First-principles data

Calculations on a film of W (110) on PtCoO₂ (11−20) with r2SCAN+rVV10 (remark: this method failed its lab check) yield a work of interfacial separation per unit area of 3.94 J m⁻², a min(W_sep, 2γ_metal) of 3.94 J m⁻² and an equilibrium contact angle of 90 deg.

Calculations on Li(110) on CaF2(111) (fluorite structure) with r2SCAN+rVV10 (remark: this method failed a lab check: a work of adhesion's change between two substrates) yield a work of interfacial separation per unit area of 0.410 J m⁻², a min(W_sep, 2γ_metal) of 0.409 J m⁻² and an equilibrium contact angle of 105 deg.

Calculations on rhombohedral MgCN₂ (11-20) grown on orthorhombic GeS (100) with r2SCAN+rVV10 yield an interface separation energy of 0.37 J m⁻², a minimum interfacial distance of 2.91 Å and an interfacial dipole energy of 0.18 eV.

With r2SCAN+rVV10, we obtain for cubic BP (110) grown on orthorhombic Zn₂SnO₄ (100) [spinel (110)] an interface separation energy of 1.81 J m⁻², a minimum interfacial distance of 1.54 Å and an interfacial dipole energy of 0.0126 eV.

With r2SCAN+rVV10, we obtain for hexagonal MoSe₂ (0001) grown on cubic BeSe (110) an interface separation energy of 0.23 J m⁻², a minimum interfacial distance of 3.47 Å and an interfacial dipole energy of 0.07 eV.

With r2SCAN+rVV10, we obtain for Mo(110) on CeO2(110) (fluorite structure) (remark: this method failed a lab check: a work of adhesion's change between two substrates) a work of interfacial separation per unit area of 2.37 J m⁻², a min(W_sep, 2γ_metal) of 2.37 J m⁻² and an equilibrium contact angle of 107 deg.

With r2SCAN+rVV10, we obtain for hexagonal MnAs (10-10) grown on NaTl-type LiGa (111) an interface separation energy of 1.28 J m⁻², a minimum interfacial distance of 2.48 Å and a contact potential difference Φ(MnAs) − Φ(LiGa) of 1.82 eV.

With r2SCAN+rVV10, we obtain for Pbcn Mo2C(111) on Fd-3m C(100) (remark: this method failed a lab check: work of separation) an interface separation energy of 4.44 J m⁻².

With r2SCAN+rVV10, we obtain for P63/mmc V2AlC(0001) on F-43m ZnS(111)B, fit 2 (remark: this method failed a lab check: work of separation) an interface separation energy of 3.27 J m⁻².

Calculations on cubic ZnS (110) grown on cubic SiGe (110) with r2SCAN+rVV10 yield an interface separation energy of 1.87 J m⁻², a minimum interfacial distance of 2.25 Å and an interfacial dipole energy of -0.390 eV.

Calculations on Fm-3m PtIn2(110) on R-3 TiNb3O6(10-11) with r2SCAN+rVV10 (remark: this method failed a lab check: work of separation) yield an interface separation energy of 0.939 J m⁻².

With r2SCAN+rVV10, we obtain for cubic CaS (100) grown on cubic GaAs (100) an interface separation energy of 0.772 J m⁻², a minimum interfacial distance of 2.51 Å and an interfacial dipole energy of -1.38 eV.